Computed values

r2SCAN run on orthorhombic Zn2SnPbAs4 [No. 40], on the lattice of Zn2SnGeAs4 finished: mean distance to the nearest neighbour = 2.449 Å, mean distance from the Pb site to its 4 nearest neighbours = 2.658 Å
r2SCAN run on YZrIr2Al [I-4m2], +2.4% uniaxial strain along [001], other dimensions held finished: mean distance to the nearest neighbour = 2.759 Å, shortest distance from Al to its first shell of neighbours = 2.651 Å, longest distance from Al to its first shell of neighbours = 2.921 Å
r2SCAN run on YPo [Fm-3m], (001) surface, 6.2 Å film finished: mean distance to the nearest neighbour = 3.159 Å, distance between the film's outermost nuclei = 4.038 Å, shortest distance between two atoms = 3.159 Å
r2SCAN run on AgGa [P-6m2] (remark: doubtful) finished: mean distance to the nearest neighbour = 2.805 Å, lattice constant c = 4.438 Å
HSE06 run on tetragonal YAlO2S [No. 99], -3.6% biaxial strain in the (001) plane, other dimensions held finished: mean distance to the nearest neighbour = 1.999 Å, shortest distance from Al to its first shell of neighbours = 1.836 Å, longest distance from Al to its first shell of neighbours = 1.836 Å
r2SCAN run on Mg2HfPb [P4/mmm], +6.75% shear strain between [100] and [001] finished: mean distance to the nearest neighbour = 3.037 Å, shortest distance from Mg to its first shell of neighbours = 3.037 Å, longest distance from Mg to its first shell of neighbours = 3.249 Å
r2SCAN run on Ti5In2Sn [I4/mmm], (100) surface, 10.3 Å film finished: mean distance to the nearest neighbour = 2.876 Å, distance between the film's outermost nuclei = 8.734 Å, shortest distance between two atoms = 2.795 Å
PBEsol run on tetragonal MnCoCdSi [No. 99], (110)-oriented surface, 3.9 Å film finished: mean distance to the nearest neighbour = 2.444 Å, distance between the film's outermost nuclei = 2.258 Å, shortest distance between two atoms = 2.256 Å
PBEsol run on tetragonal Fe3SnCd2 [No. 123], on the lattice of Fe3GaCd2 finished: mean distance to the nearest neighbour = 2.706 Å, mean distance from the Sn site to its 12 nearest neighbours = 2.703 Å